DFT results

HfGeZrTiO8 (space group I-4); SevenNet-0+D3(BJ) (machine-learned potential); unit cell volume: 254.9 Å³; number of atoms in the cell: 24; volume per atom: 10.62 Å³
LaSiC6 (space group Pmmn); r²SCAN+D4; unit cell volume (Z = 4): 391.4 Å³
NaBaPtH3 (space group P6_3/mmc); HSE06; unit cell volume (12 atoms): 195.6 Å³
NaMn2As2 (space group P-3m1); r2SCAN; unit cell volume: 106.6 Å³; number of formula units Z: 1
ZrTiPd2Cu2In2 (space group P-4m2); r2SCAN; unit cell volume (8 atoms): 131.4 Å³; volume per atom: 16.42 Å³
Rb2MgBr2Cl2 (space group I4/mmm); LDA; unit cell volume: 391.7 Å³; number of formula units Z: 2
trigonal BaSi2 (space group P-3m1); PET-OMAD-S (machine-learned potential); unit cell volume (Z = 1): 73.73 Å³
BiF3 (space group R-3); HSE06+D3; unit cell volume (hexagonal axes, Z = 6): 372.5 Å³
CaZnSi3 (space group I4mm); PBEsol; unit cell volume (10 atoms): 180.0 Å³; volume per atom: 18.00 Å³
rock-salt HgTe (space group Fm-3m); PET-MAD-S 1.6 (machine-learned potential); unit cell volume (8 atoms): 227.3 Å³
InGaCdO4 (space group Imma); PBEsol; unit cell volume: 352.6 Å³; number of atoms in the cell: 28
ZnHfF6 (space group R-3); optB88-vdW; unit cell volume (hexagonal axes): 322.4 Å³; number of atoms in the cell: 24
BiCd2SbO6 (space group R3); r2SCAN; unit cell volume (hexagonal axes): 414.3 Å³; number of formula units Z: 3
awaruite (FeNi3); optB86b-vdW; unit cell volume (Z = 1): 43.40 Å³
Li4(CN2)S (space group P4/mmm); r²SCAN+rVV10; unit cell volume (Z = 1): 104.8 Å³
niobium pentoxide (Nb2O5) (space group Pmmn); SevenNet-l3i5 (machine-learned potential); unit cell volume (Z = 2): 205.8 Å³; volume per atom: 14.70 Å³
SnSrTi2O6 (space group P4/mmm); PBE; unit cell volume: 122.8 Å³; number of atoms in the cell: 10
Ba3SrBi2O9 (space group P-3m1); SevenNet-0 (machine-learned potential); unit cell volume (Z = 1): 262.9 Å³
In2AgSn2 (space group P3m1); r2SCAN; unit cell volume: 131.9 Å³; number of formula units Z: 1
Co2Ni2CuAl5 (space group P2/m); SevenNet-l3i5 (machine-learned potential); unit cell volume: 121.0 Å³; number of atoms in the cell: 10
B2 LiAg; PW91; unit cell volume (Z = 1): 31.79 Å³
Si2SeS (space group P1); rev-vdW-DF2; unit cell volume: 186.0 Å³; number of formula units Z: 2
lanthanum yttrium sulfide (LaYS3) (space group Cmcm); r2SCAN; unit cell volume: 491.3 Å³; number of atoms in the cell: 20
Ge2SeTe (space group Cm); rev-vdW-DF2; unit cell volume: 207.4 Å³; number of atoms in the cell: 8
WMo9 (space group P4/mmm); PET-OMAD-S (machine-learned potential); unit cell volume (10 atoms): 153.7 Å³; volume per atom: 15.37 Å³
InGaV2O6 (space group P-1); r²SCAN+U; unit cell volume: 231.0 Å³; number of formula units Z: 2
bismuth antimonate (BiSbO4) (space group Cmmm); PBEsol; unit cell volume (12 atoms): 171.6 Å³; volume per atom: 14.30 Å³
Mg2In2O5 (space group C2/m); PBE; unit cell volume: 443.0 Å³; number of formula units Z: 4
BeAl3As3S (space group Pmn2_1); HSEsol; unit cell volume (16 atoms): 323.7 Å³; volume per atom: 20.23 Å³
YHf2Ir3 (space group P4/mmm); r2SCAN; unit cell volume (Z = 1): 110.1 Å³; volume per atom: 18.35 Å³
BaMgCu2P2 (space group P-3m1); LDA; unit cell volume: 106.1 Å³; number of atoms in the cell: 6; volume per atom: 17.69 Å³
CsZn4P2As (space group P4/mmm); PBEsol+SOC; unit cell volume (8 atoms): 170.6 Å³; volume per atom: 21.33 Å³